Simulation summary

crystal; symmetry; system; method; remark; result
RbAgAlF6; C2, monoclinic; with the lattice vectors of RbAgGaF6; DFT-PBEsol; without LO-TO splitting; maximum zone-center phonon frequency (no LO-TO splitting) 597 cm^-1
Ba2CuZnO4; P4/mmm, tetragonal; -; DFT-r2SCAN; -; "elastic modulus c11 148 GPa; elastic modulus c12 56.7 GPa; elastic modulus c13 39.8 GPa; elastic modulus c33 108 GPa; elastic modulus c44 11.5 GPa; elastic modulus c66 47.0 GPa"
Fe7Co; Im-3m; -; DFT-r2SCAN; -; "nearest-neighbour Fe–Co distance 2.47 Å; first-neighbor distance r(Fe–Fe) 2.47 Å"
La2PdRhO6; C2/m; -; DFT-r2SCAN; -; "principal component of the electric field gradient at the lanthanum site -14.8 ×10²¹ V/m²; asymmetry parameter of the electric field gradient at La 0.99; La quadrupolar coupling magnitude 73.5 MHz; highest zero-field quadrupole resonance frequency of the La nuclei 14.1 MHz; principal component of the electric field gradient at the rhodium site -16.2 ×10²¹ V/m²; asymmetry parameter of the electric field gradient at Rh 0.14"